Computed values

## Sr4SiGe3 in Pmm2, orthorhombic, gallium replacing germanium (site 1 of 3), substituted fraction x = 1/12
rev-vdW-DF2 results
density of states within about 0.4 eV of the Fermi level: 0.395 states/eV per atom

## Ba5Al5Si in P-6m2, hexagonal
DFT (r2SCAN) results
energy of formation: -0.33 eV/atom

## Ba4OS3 in Pmm2, orthorhombic
r²SCAN+rVV10 results
field gradient Vzz (O): -1.11 ×10²¹ V/m²
field gradient's asymmetry (O): 0.50
quadrupole coupling size (O): 0.684 MHz
highest NQR line (O): 0.197 MHz

## MgAgAs-type TiPtGe, +2% axial strain along [001] at fixed cross-section
DFT (r2SCAN) results
lowest optical phonon at the zone centre (negative if imaginary): 186.9 cm⁻¹